Computed values

| crystal | space group | theory | remark | enthalpy of formation [eV/atom] |
|---|---|---|---|---|
| KLiMgSiS4 | No. 29 | r2SCAN+rVV10 | - | -1.34 |
| BiO(IO3) | No. 29 | r2SCAN+rVV10 | - | -0.86 |
| Rb2BeMnS4 | Fddd | r2SCAN+rVV10 | - | -1.13 |
| Ba3NTe | No. 221 | r²SCAN | - | -1.06 |
| Al4AsSb3 | No. 38 | PET-MAD-S 1.6 (machine-learned potential) | - | -0.32 |
| Fe4AlGaB4 | No. 12 | r²SCAN | - | -0.23 |
| Ag6Mn5AuF36 | No. 2 | r2SCAN+U | - | -1.93 |
| RuPd4Pt15 | No. 123 | r²SCAN | - | -0.02 |
| MgCr2HfS6 | R3 | r²SCAN | - | -1.32 |
| OsBr2Cl2 | No. 65 | r2SCAN+rVV10 | - | -0.46 |
| Ga2Ti5N3 | No. 166 | PBEsol | - | -1.45 |
| Mn3CoNi12 | No. 123 | vdW-DF2 | doubtful: it includes the strain energy of another functional's geometry | -0.03 |
| SrCuN | No. 62 | r²SCAN | - | -0.55 |
| AuIn2PuO8 | C2/m | r²SCAN | - | -1.63 |
| GeSnC | I41md | HSE06 | doubtful: it relaxed to a cell whose proportions differ from the given one's by over 8% | 0.85 |
| RbTlZnBr4 | No. 11 | r2SCAN+rVV10 | - | -1.31 |